First-principles data

hybrid DFT (HSE06) predicts that a substitutional yttrium impurity at the lanthanum site complexed with a substitutional nitrogen impurity at the oxygen site in A-type lanthana has an E_bind (positive if bound) for (N_O-Y_La)⁰ formed from N_O⁰ + Y_La⁰ of 0.05 eV and an E_bind (positive if bound) for (N_O-Y_La)⁻¹ formed from N_O⁻¹ + Y_La⁰ of 0.00 eV. DFT-LDA predicts that orthorhombic perovskite scandium aluminate has a ΔHf of -3.7 eV/atom. DFT (r2SCAN) gives Rb2Cd2Be3F12 (space group P213) a computed direct band gap of 6.15 eV. r²SCAN + SOC gives triclinic BiCuW2O8 (space group P-1) (remark: The undoped crystal's own electrons and holes change the coefficient by 10 μV/K or more up to 10¹⁸ per cm³ at 600 K and up to 10¹⁹ at 900 K, and the second set's often at heavier doping and lower temperature too. Those values, of which some even have their sign reversed, hang on the gap, and on giving electrons and holes the same relaxation time. r2SCAN usually makes a gap too narrow. HSE06 gives these bands a gap of 1.81 eV; The holes are so heavy that they may hop rather than move in bands, which the calculation assumes) an undoped electrical conductivity over relaxation time along the best-conducting direction at 600 K of 0.0036 ×10¹⁸ per Ω m s, an undoped electrical conductivity over relaxation time along the best-conducting direction at 900 K of 0.11 ×10¹⁸ per Ω m s, an undoped electrical conductivity over relaxation time along the second principal axis at 600 K of 0.00094 ×10¹⁸ per Ω m s, an undoped electrical conductivity over relaxation time along the second principal axis at 900 K of 0.029 ×10¹⁸ per Ω m s, an intrinsic conductivity per relaxation time σ/τ at 600 K along the least conductive axis of 0.00079 ×10¹⁸ per Ω m s and an intrinsic conductivity per relaxation time σ/τ at 900 K along the least conductive axis of 0.024 ×10¹⁸ per Ω m s. DFT (r2SCAN) predicts that triclinic RbCuNb3Cl9 (space group P-1) has an effective mass of electrons of 21.00 m₀. r²SCAN+U gives double perovskite strontium nickel molybdate (space group I4/m) (at 600 kelvin) a phonon frequency below which 50% of the heat is carried of 104 cm^-1 and a phonon frequency below which 90% of the heat is carried of 371 cm^-1. r²SCAN+rVV10 shifted to the HSE06 gap predicts that monoclinic Rb2KGdI6 (space group C2) has a direct absorption edge (α = 1 μm⁻¹) of 4.43 eV, a computed onset–gap separation (E_onset − E_gap) of 0.24 eV, a direct absorption edge (α = 10 μm⁻¹) of 5.44 eV, a direct-transition absorption coefficient α(589 nm) of 0.00 per μm and an ideal solar cell efficiency for a 0.5 μm thick absorber with direct absorption only of 0.0 %. MACE-MPA-0 (machine-learned potential) predicts that tetragonal Na2LiPO4 (space group I-42m) has a lowest optical phonon frequency at Γ (imaginary shown as negative) of 126.9 cm^-1. r²SCAN+rVV10 predicts that orthorhombic Bi2OSF2 (space group Pmc2_1) has a magnitude of CQ(S) of 4.35 MHz and a position of the highest-frequency peak in the sulfur NQR spectrum of 2.32 MHz. DFT (r2SCAN) predicts that cubic Th3Ni3Sn4 (space group I-43d) has an incompressibility of 101 GPa. DFT (r2SCAN) predicts that monoclinic LaBiO4 (space group C2/c) has an O a-axis RMS displacement at 298 K of 0.088 Å, an RMS atomic displacement (O, b axis, 298 K) of 0.087 Å and a 298 K rms displacement ⟨u_c²⟩^(1/2) of oxygen atoms of 0.091 Å. r²SCAN+rVV10 with HSE06 band edges gives a sulfur vacancy in orthorhombic KCuS (space group Pnma) (remark: further charges may be stable) an unpaired-electron count n_unp at a net charge of +1 of 1 and an unpaired-electron count n_unp at a net charge of 0 of 0.00. DFT (PBEsol) gives rhombohedral ordered Mg0.8Zn0.2O (space group R3m) an atomic volume of 12 A^3/atom. r²SCAN + SOC gives trigonal YGaI (space group P-3m1) (remark: The undoped crystal's own electrons and holes change the coefficient by 10 μV/K or more up to 10²¹ per cm³ at 300 K, up to 10²¹ at 600 K and up to 10²¹ at 900 K, and the second set's often at heavier doping and lower temperature too. Those values, of which some even have their sign reversed, hang on the overlap, and on giving electrons and holes the same relaxation time. r2SCAN can close a real gap. HSE06 gives these bands no gap) an intrinsic Seebeck coefficient along the a axis at 300 K of -52 μV/K, an intrinsic Seebeck coefficient along the a axis at 600 K of -73 μV/K, an intrinsic Seebeck coefficient along the a axis at 900 K of -81 μV/K, an undoped c-axis Seebeck coefficient at 300 K of 14 μV/K, an undoped c-axis Seebeck coefficient at 600 K of 12 μV/K and an undoped c-axis Seebeck coefficient at 900 K of 9 μV/K. DFT (r2SCAN) predicts that orthorhombic EuGe (space group Cmcm) has a Eu atomic magnetic moment μ(Eu) of 6.84 Bohr magnetons and a Ge atomic magnetic moment μ(Ge) of -0.04 Bohr magnetons. phonons at Γ and the response to a field (r²SCAN+rVV10) predicts that orthorhombic ordered SnSe0.5S0.5 (space group Pmn2_1) (temperature: 600, bands: hse06, carriers: holes, doping: 19) has a static dielectric constant used in AMSET of 29.2 and an effective energy of the polar optical phonons of 26 meV. r²SCAN + SOC predicts that n-type carriers in monoclinic Ti3SnO7 (space group P2_1/m) has a Seebeck coefficient S at T = 900 K and doping concentration 1e+18 cm⁻³ of -805 μV/K, a Seebeck coefficient S at T = 900 K and doping concentration 1e+19 cm⁻³ of -610 μV/K, a Seebeck coefficient S at T = 900 K and doping concentration 1e+20 cm⁻³ of -412 μV/K and a Seebeck coefficient S at T = 900 K and doping concentration 1e+21 cm⁻³ of -217 μV/K. hybrid DFT (HSE06) predicts that monoclinic CsScP2SeS6 (space group C2) has a computed energy band gap of 3.0 eV. r²SCAN+rVV10 predicts that orthorhombic Sr2BiSe4 (space group Pbam) has a real part ε1 of the complex permittivity for 633 nm light of 5.6 and an ε2 at 633 nm of 1.4. r²SCAN+rVV10 gives monoclinic C9H11Cl3N6Pt (space group P2_1/m) a hole effective mass at 3° from [101] of 4.5 m₀ and a hole effective mass at 9° from [10−1] of 40 m₀. DFT (r2SCAN) gives tetragonal Zr6CoRh (space group I4/mmm) a Co atomic magnetic moment μ(Co) of 1.59 Bohr magnetons and a Rh atomic magnetic moment μ(Rh) of 0.17 Bohr magnetons. DFT (PBEsol) gives hexagonal CuAlSe2 (copper aluminum diselenide) (space group P6_3/mmc) a photon energy at which the absorption coefficient reaches 10 μm⁻¹ of 2.333 eV, an optical reflectivity at a wavelength of 589 nm of 30.70 %, a real part of the complex refractive index at 589 nm of 3.459, an extinction coefficient at 589 nm of 0.291, a real part of the complex refractive index at 193 nm of 1.932 and an extinction coefficient at 193 nm of 2.295. When CuAlSe2 (chalcopyrite, I-42d) is measured, the refractive index is 2.6. HSE06 + SOC gives holes in La2ZnTiO6 (space group P21/c) a Seebeck coefficient S at T = 900 K and doping concentration 1e+18 cm⁻³ of 804 μV/K, a Seebeck coefficient S at T = 900 K and doping concentration 1e+19 cm⁻³ of 605 μV/K, a Seebeck coefficient S at T = 900 K and doping concentration 1e+20 cm⁻³ of 409 μV/K and a Seebeck coefficient S at T = 900 K and doping concentration 1e+21 cm⁻³ of 222 μV/K. r²SCAN+rVV10 gives monoclinic ordered Rb1.5Na0.5NpTe3 (space group C2/m) a max. atomic-sphere spin moment ms of 3.29 Bohr magnetons.